DFT-r2SCAN gives CuO in P42/mmc an in-plane (ab) electron effective mass of 1.4 m₀ and an electron effective mass along c of 1.4 m₀.
r2SCAN+rVV10 with HSE06 band edges predicts that cubic Ag(111)/tetragonal SnO2(101), fit 3 (remark: this method failed a lab check: a barrier's change between two metals on one substrate) has an n-type barrier height of -0.0149 eV and a p-type barrier height of 2.87 eV. When Ag on SnO2 is measured, the Schottky barrier for electrons is 0.65 eV (298 K, photoresponse).
r2SCAN+rVV10 gives HfBeBi in Cmcm a density of 10.56 g/cm³, an energy relative to competing phases of -28 meV per atom, an energy of cohesion of 4.66 eV atom⁻¹ and a total density of states (TDOS) at EF of 0.32 per eV per atom.
r2SCAN+U gives FeCr2Ti3(PO4)6 in P1 a shear modulus G of 50.8 GPa, an E-modulus of 134 GPa, a Poisson's ratio (μ) of 0.32, a density of 3.26 g/cm³, an inverse volume compressibility of 121 GPa and an elastic anisotropy (universal index) of 0.29.